Calculated properties

PaGaS4 in I4_1/amd | DFT (r2SCAN) | hole mass (in the ab plane): 1.1 m_e | hole mass (along c): 0.84 m_e
CaRu2Zn2B in P4/mmm | DFT (r2SCAN) | mean Bader charge (Ca): 1.43 e | mean Bader charge (Ru): -0.43 e | mean Bader charge (Zn): -0.07 e | mean Bader charge (B): -0.44 e
InGaCrF6 in C2 | r²SCAN+U | effective density of valence states at 300 K: 1.2e+21 per cm³ | distance to the next valence band of its spin: 0.87 eV | distance to the valence top of the other spin: 1.56 eV
AlRu5Sc2B2 in P4/mbm | DFT (r2SCAN) | interband ε2 (3 eV): 16 | interband ε2 (5 eV): 11